Computed values

According to r2SCAN0, hexagonal Y2O2S (P-3m1, #164) has a unit-cell volume (Z = 1) of 81.40 Å³.
According to CHGNet 0.3.0 (machine-learned potential), CdZn3O4 (P-4m2, #115) has a unit cell volume (8 atoms) of 107.7 Å³.
At the r2SCAN level, Zr5Nb3Cd2Al4 (Pm, #6) shows a unit cell volume (Z = 1) of 267.4 Å³ and a volume per atom of 19.10 Å³.
According to SevenNet-0 (machine-learned potential), Al3P2As (P3m1, #156) has a unit cell volume (6 atoms) of 129.8 Å³.
According to rigid-ion Morse (force field), SnGeSi2O8 (Pmmm, #47) has a volume of the unit cell (12 atoms) of 113.9 Å³.
According to PET-OMat-S (machine-learned potential), Ni2CuGa (I-4m2, #119) has a unit cell volume of 93.90 Å³ and a number of formula units Z of 2.
At the r2SCAN level, CaCoIn6 (P4/mmm, #123) shows a unit cell volume (8 atoms) of 194.0 Å³.
According to HSE06, Mg4SSe3 (Pmm2, #25) has a volume of the conventional unit cell of 203.2 Å³ and a number of atoms in the cell of 8.
At the PET-MAD-S 1.6+D3(BJ) (machine-learned potential) level, Ca2H2BrI (P4mm) shows a unit-cell volume of 126.0 Å³, a number of formula units Z of 1 and a volume per atom of 21.00 Å³.
According to r2SCAN+rVV10, InAsSe (C2/m, #12) has a unit cell volume of 310.7 Å³ and a number of atoms in the cell of 12.
At the r2SCAN+U level, ErMnO3 (Pnma) shows a unit-cell volume of 222.4 Å³ and a number of atoms in the cell of 20.
According to r2SCAN, α-Nb2C (Pnma, #62) has a cell volume V of 168.8 Å³, a number of atoms in the cell of 12 and a volume per atom of 14.07 Å³.
According to r2SCAN, Ta4Cu3 (P6/mmm, #191) has a cell volume (Z = 1) of 106.0 Å³.
At the r2SCAN level, Ni4BiSb12 (Im-3, #204) shows a unit-cell volume of 794.2 Å³, a number of formula units Z of 2 and a volume per atom of 23.36 Å³.
At the r2SCAN level, MgTl2SiSe4 (I-42m, #121) shows a volume of the unit cell of 431.9 Å³ and a number of atoms in the cell of 16.
According to SevenNet-l3i5+D3(BJ) (machine-learned potential), BaCaZrTiO6 (F-43m, #216) has a unit cell volume of 535.4 Å³ and a number of formula units Z of 4.